BiSnHf [P4/nmm, No. 129]
functional: r²SCAN+rVV10
mean interband ε2 from 800 to 2500 nm: 20

NiNb2Te2Se4 [C2/m, No. 12]
functional: r²SCAN+rVV10
mean interband ε2 from 800 to 2500 nm: 9.6

Cu12Sc [I4/mmm, No. 139]
functional: DFT-r2SCAN
mean interband ε2 from 800 to 2500 nm: 47

PdNi2Y3 [P4/mmm, No. 123]
functional: DFT-r2SCAN
mean interband ε2 from 800 to 2500 nm: 12

RhCoTe4 [P2/m, No. 10]
functional: r²SCAN+rVV10
mean interband ε2 from 800 to 2500 nm: 24

Ce3TiSb5 [P63/mcm]
functional: r²SCAN+rVV10
mean interband ε2 from 800 to 2500 nm: 24

PtCo2Zr8 [C2/m, No. 12]
functional: DFT-r2SCAN
mean interband ε2 from 800 to 2500 nm: 48

Ga3Sc2Ca [P4/mmm, No. 123]
functional: DFT-r2SCAN
mean interband ε2 from 800 to 2500 nm: 35

Y2Ir3Ge [R-3m]
functional: DFT-r2SCAN
mean interband ε2 from 800 to 2500 nm: 45

AuIn2Te4 [P3m1]
functional: r²SCAN+rVV10
mean interband ε2 from 800 to 2500 nm: 11

Ta4RhC2 [Cmcm]
functional: DFT-r2SCAN
mean interband ε2 from 800 to 2500 nm: 45

SnZr6Sb [Amm2, No. 38]
functional: DFT-r2SCAN
mean interband ε2 from 800 to 2500 nm: 41

Rh3PdPt4 [I4/mmm]
functional: DFT-r2SCAN
mean interband ε2 from 800 to 2500 nm: 72

Sc6SbP3S2 [C2/m, No. 12]
functional: DFT-r2SCAN
mean interband ε2 from 800 to 2500 nm: 5.4

Ru5Hf2B2As [P4/mbm, No. 127]
functional: DFT-r2SCAN
mean interband ε2 from 800 to 2500 nm: 14

Y2IrCuGa4 [Amm2]
functional: DFT-r2SCAN
mean interband ε2 from 800 to 2500 nm: 28

Sc3AsOS [P2_1/m, No. 11]
functional: DFT-r2SCAN
mean interband ε2 from 800 to 2500 nm: 17

BiAu10Ba [Pmmm, No. 47]
functional: DFT-r2SCAN
mean interband ε2 from 800 to 2500 nm: 41

Sc2ZrZn8 [Immm]
functional: DFT-r2SCAN
mean interband ε2 from 800 to 2500 nm: 38

Al3Rh2Ru [P4/mmm, No. 123]
functional: DFT-r2SCAN
mean interband ε2 from 800 to 2500 nm: 22

IrRu3La2Ge4 [P-4m2, No. 115]
functional: DFT-r2SCAN
mean interband ε2 from 800 to 2500 nm: 20

Pd4RuTi3 [P4/mmm, No. 123]
functional: DFT-r2SCAN
mean interband ε2 from 800 to 2500 nm: 20

RuVGe [P-3m1, No. 164]
functional: DFT-r2SCAN
mean interband ε2 from 800 to 2500 nm: 28

TiRhPt4 [C2/m]
functional: DFT-r2SCAN
mean interband ε2 from 800 to 2500 nm: 69